Computed values

Task: estimate the r²SCAN result for orthorhombic CuIrRhS₄ (Imma).
Answer: average interband contribution to Im(ε) in the 800–2500 nm range 9.1

Q: What does r²SCAN give for tetragonal O₄TbV (I4₁/amd)?
A: The specific heat at constant volume at 298 K is 0.405 kJ/(kg K).

Q: What does r2SCAN+U+rVV10 give for monoclinic Cl₆In₃Ti (P2₁/c)?
A: The E_hull is 6 meV per atom and the crystallographic density Dx is 3.69 g cm⁻³.

Task: estimate the GGA-PBEsol result for the (010) surface of PbSnS2 (C2/m) (12.3 Å film) (remark: doubtful: the cells may differ in a second way, such as a distortion that only some of them made, so their differences needn't come from the stated change).
Answer: surface electron affinity (EA) 3.65 eV